DFT-HSE06 predicts that NaAg2GaCl6 (R3) has a lowest optical phonon frequency at Γ (imaginary shown as negative) of 22.15 cm-1.
SevenNet-0 (machine-learned potential) predicts that Ti3Si (#223) has a lowest optical phonon frequency at Γ (imaginary shown as negative) of 144.3 cm-1.
DFT-PBEsol predicts that Zn4STe3 (Cm) has a lowest optical phonon frequency at Γ (imaginary shown as negative) of 43.11 cm-1.
DFT-PBEsol gives Mo4TiSc (#216) a lowest optical phonon frequency at Γ (imaginary shown as negative) of 165.1 cm-1, an e-ph coupling constant of 0.374 and a mean free path of electrons at 300 K of 6.511 nm.
PET-MAD-S 1.6 (machine-learned potential) gives ordered Sn0.25Ge1.75Pb (#156) a lowest optical phonon frequency at Γ (imaginary shown as negative) of 20.74 cm-1.
DFT-PBEsol predicts that SnCoGe (F-43m) has a lowest optical phonon frequency at Γ (imaginary shown as negative) of 154.5 cm-1, an e-ph coupling constant of 0.488 and a mean free path of electrons at 300 K of 6.005 nm.
DFT-PBEsol predicts that Cr5Al4Si (P4/mmm) has a lowest optical phonon frequency at Γ (imaginary shown as negative) of 104.8 cm-1.
MACE-MPA-0 (machine-learned potential) gives Au2AsBi (#122) a lowest optical phonon frequency at Γ (imaginary shown as negative) of -26.07 cm-1.